First-principles data

Cd₂Mg₄SOTe₄ [C2] was studied in SevenNet-0+D3(BJ) (machine-learned potential), where its unit-cell volume equals 663.7 Å³ and its number of formula units Z equals 2. Within DFT (PBE), Rb₂La₂Sb₂O [Imm2] is found to have a unit-cell volume (14 atoms) of 464.1 Å³ and a volume per atom of 33.15 Å³. Within DFT (r2SCAN), diamond cubic Pb is found to have a unit-cell volume (8 atoms) of 335.9 Å³. Sr2Au2PAs [P-6m2] was studied in MACE-MPA-0 (machine-learned potential), where its unit-cell volume (6 atoms) equals 146.2 Å³.